Simulation summary

Compound & Symmetry & Method & Result \\
\hline
Ga4 Ni1 Pd3 & R3, No. 146 & r2SCAN & ΔE_hull 27 meV atom⁻¹; cohesive energy per atom 4.10 eV per atom; total density of states (TDOS) at E_F 0.28 per eV per atom; unenhanced Sommerfeld coefficient γ 5.28 mJ/(mol K²); calculated density 9.62 g cm⁻³ \\
Ti2ZnSb3 & P-4m2 & r2SCAN & ΔE_hull 41 meV atom⁻¹; cohesive energy per atom 3.45 eV per atom; total density of states (TDOS) at E_F 0.55 per eV per atom; unenhanced Sommerfeld coefficient γ 7.86 mJ/(mol K²); calculated density 7.21 g cm⁻³; formation energy per atom including spin-orbit coupling -0.371 eV per atom \\